First-principles data

formula & symmetry & theory & result \\
\hline
β-germanium(IV) nitride & P6$_3$/m, No. 176 & PET-OMAD-S+D3(BJ) (machine-learned potential) & volume of the unit cell (Z = 2) 170.9 Å³ \\
Sc$_2$Ge$_2$S$_5$ & P$\bar{3}$m1, No. 164 & rev-vdW-DF2 & unit cell volume (Z = 1) 185.8 Å³ \\
Al$_7$Co$_2$Cu$_2$ & C2/m, No. 12 & MACE-MPA-0 (machine-learned potential) & volume of the unit cell (Z = 2) 297.8 Å³ \\
Ag8Li & P-3m1 & r2SCAN & volume of the unit cell 153.5 Å³; number of atoms in the cell 9; volume per atom 17.05 Å³ \\
WTaGe$_4$ & Cmmm, No. 65 & PBE & cell volume 191.6 Å³; number of atoms in the cell 12 \\
Sr2NiCuSb2 & P-6m2 & LDA & cell volume V 143.7 Å³; number of atoms in the cell 6; volume per atom 23.95 Å³ \\
Ag$_6$OF$_4$ & Cc, No. 9 & r2SCAN & unit-cell volume 673.6 Å³; number of formula units Z 4 \\
NiCo$_3$ & Pmmn, No. 59 & r2SCAN & conventional cell volume (8 atoms) 84.72 Å³ \\
Sc$_2$TeSe & P6$_3$/mmc, No. 194 & r2SCAN & cell volume V 180.6 Å³; number of formula units Z 2 \\
MgTi$_4$C$_2$P & P$\bar{6}$m2, No. 187 & PET-OMat-S (machine-learned potential) & cell volume V (Z = 1) 112.8 Å³ \\
NiGe2 & P-3m1 & MACE-MPA-0 (machine-learned potential) & volume of the conventional unit cell 47.21 Å³; number of atoms in the cell 3 \\
As$_2$Te$_3$ (arsenic tritelluride) & C2/m, No. 12 & r2SCAN+D3(BJ) & volume of the unit cell (Z = 2) 282.3 Å³ \\
NaLaS$_2$ (sodium lanthanum sulfide) & R$\bar{3}$m, No. 166 & r2SCAN & volume of the unit cell (hexagonal axes) 306.7 Å³; number of atoms in the cell 12 \\
IrNiLa$_2$B$_2$N$_2$ & P$\bar{4}$m2, No. 115 & r2SCAN & unit cell volume 108.1 Å³; number of atoms in the cell 8 \\
BiInO$_4$ & Cmmm, No. 65 & PET-OMAD-S (machine-learned potential) & unit-cell volume 161.4 Å³; number of atoms in the cell 12; volume per atom 13.45 Å³ \\
NiRbO$_3$ & P6$_3$/mmc, No. 194 & r2SCAN & unit cell volume (10 atoms) 149.7 Å³ \\
PbSi$_3$Ge$_4$ & R3m, No. 160 & PET-OMAD-S (machine-learned potential) & unit cell volume (hexagonal axes, Z = 3) 563.2 Å³ \\
Be$_2$P$_2$Se$_6$ & P$\bar{1}$, No. 2 & HSE06+D3 & unit-cell volume (10 atoms) 205.9 Å³ \\
AsPO4 & Cc & HSE06 & volume of the conventional unit cell (Z = 4) 325.0 Å³ \\
Sn$_5$RhSr & P4/mmm, No. 123 & r2SCAN & conventional cell volume (7 atoms) 176.1 Å³; volume per atom 25.16 Å³ \\
ZrHf$_2$GeO$_8$ & I$\bar{4}$, No. 82 & PBEsol & volume of the conventional unit cell 258.5 Å³; number of formula units Z 2 \\
CsKAgSb & Ama2 & PBEsol & volume of the unit cell (16 atoms) 592.9 Å³; volume per atom 37.06 Å³ \\
CdAg$_2$SiS$_2$Se$_2$ & Fmm2, No. 42 & HSE06 & unit cell volume 772.5 Å³; number of formula units Z 4 \\
Bi$_3$Pd$_2$ & I4/mmm, No. 139 & r2SCAN+rVV10 & unit cell volume (10 atoms) 232.7 Å³ \\
Pu$_3$AcK$_4$O$_{12}$ & C2/m, No. 12 & r2SCAN+U & unit cell volume (40 atoms) 655.2 Å³; volume per atom 16.38 Å³ \\
Al$_2$Sc$_2$YN$_5$ & R3m, No. 160 & MACE-MPA-0+D3(BJ) (machine-learned potential) & unit-cell volume (hexagonal axes) 319.2 Å³; number of formula units Z 3; volume per atom 10.64 Å³ \\
Pt$_2$LaSr$_2$ & R$\bar{3}$, No. 148 & r2SCAN & unit cell volume (hexagonal axes) 1321 Å³; number of formula units Z 9 \\
Pt$_3$S$_8$ & R$\bar{3}$, No. 148 & r2SCAN & cell volume (hexagonal axes, 33 atoms) 602.5 Å³; volume per atom 18.26 Å³ \\
Ag$_4$IrSc$_5$ & P4/mmm, No. 123 & r2SCAN & conventional cell volume 191.9 Å³; number of formula units Z 1; volume per atom 19.19 Å³ \\
chalcopyrite MgSiSb$_2$ & - & r2SCAN+rVV10 & unit cell volume 477.9 Å³; number of atoms in the cell 16 \\
Cd$_3$Mg$_4$O$_7$ & R$\bar{3}$m, No. 166 & PBE & cell volume V (hexagonal axes, 42 atoms) 475.6 Å³; volume per atom 11.32 Å³ \\
spinel MgY$_2$Se$_4$ & - & PET-OMAD-S (machine-learned potential) & unit cell volume 1536 Å³; number of formula units Z 8; volume per atom 27.42 Å³ \\